Formula, Space group, Method, Total magnetic moment [μB/formula unit]
tetragonal Mg2PtH4, I4/mmm, r2SCANh, 0.00